Simulation summary

Compound	Symmetry	Functional	Result
vacancy-ordered double perovskite Cs2ZrCl6	-	r²SCAN+rVV10	5p-projected electron count per Cs site in the occupied bands 6.0; VBM-referenced center of mass of the occupied Cs 5p partial DOS -5.68 eV; 4d-projected electron count per Zr site in the occupied bands 2.4; 3p-projected electron count per Cl site in the occupied bands 5.5; VBM-referenced center of mass of the occupied Cl 3p partial DOS -1.17 eV
K2PbSnSb2	P3m1	r²SCAN+rVV10	5s-projected electron count per Sn site in the occupied bands 1.8; VBM-referenced center of mass of the occupied Sn 5s partial DOS -6.92 eV; 5p-projected electron count per Sn site in the occupied bands 2.4; VBM-referenced center of mass of the occupied Sn 5p partial DOS -2.85 eV; 5s-projected electron count per Sb site in the occupied bands 1.7; VBM-referenced center of mass of the occupied Sb 5s partial DOS -9.19 eV